chalcopyrite cadmium silicon diarsenide (CdSiAs2) (I-42d, No. 122) / PET-OMAD-S (machine-learned potential) / mean coefficient of linear thermal expansion at T = 300 K: 6.104 ppm/K / Grüneisen parameter at 300 K: 0.747 / constant-pressure heat capacity (Cp) at 300 K: 91.48 J/(mol K) / 298.15 K entropy: 135.72 J/(mol K) [measured: standard entropy 150.8 J/(mol K)]
cadmium germanium diphosphide chalcopyrite (CdGeP2) / DFT (r2SCAN) / mean coefficient of linear thermal expansion at T = 300 K: 5.448 ppm/K / Grüneisen parameter at 300 K: 0.738 / constant-pressure heat capacity (Cp) at 300 K: 89.24 J/(mol K) / 298.15 K entropy: 119.56 J/(mol K) [measured: linear thermal expansion coefficient 3.2 10⁻⁶/K (300 K), standard entropy 135.6 J/(mol K)]